When MnFe8Ni3 (space group Pmmm, orthorhombic) (at a pressure of 2.5 GPa) is calculated with HSE06, the average DOS within approximately ±0.4 eV of the Fermi level is 0.281 states/eV per atom, the degree of spin polarisation around E_F is -14.17 % and the maximum local spin moment is 3.913 μB. When NbCo5 (space group Cmmm, orthorhombic) (FM spin arrangement) is calculated with PBEsol+SOC, the average DOS within approximately ±0.4 eV of the Fermi level is 1.168 states/eV per atom, the maximum local spin moment is 1.186 μB and the magnitude of the largest atomic orbital magnetic moment is 0.052 μB. When a neutral scandium antisite on the zirconium site in Sc3ZrO (space group Pm-3m, cubic) (35 atoms per supercell) is calculated with PBEsol, the average DOS within approximately ±0.4 eV of the Fermi level is 1.220 states/eV per atom. When magnesium-site lithium (8-fold site) in Mg5Au3 (space group P6_3/mcm, hexagonal) (1-in-20 replacement) is calculated with LAK (remark: doubtful), the average DOS within approximately ±0.4 eV of the Fermi level is 0.294 states/eV per atom. We ran HISS on VCoSiGe (space group Pmm2) (1 + 1 superlattice) and found that its average DOS within approximately ±0.4 eV of the Fermi level is 0.294 states/eV per atom. We ran HSE06 on Li3LaNb4O12 (space group Im-3, cubic) and found that its average DOS within approximately ±0.4 eV of the Fermi level is 0.158 states/eV per atom. We ran SCAN+rVV10 on RhTeS2 (space group C2/m, monoclinic) and found that its average DOS within approximately ±0.4 eV of the Fermi level is 0.282 states/eV per atom. When the neutral zirconium vacancy in ZrNb2C3 (space group Immm, orthorhombic) (30 atoms per supercell) is calculated with PBEsol, the average DOS within approximately ±0.4 eV of the Fermi level is 0.286 states/eV per atom.